First-principles data

BaSrCuAsO (Cm) | DFT (PBEsol) | unit cell volume (Z = 8): 887.0 Å³ | volume per atom: 22.18 Å³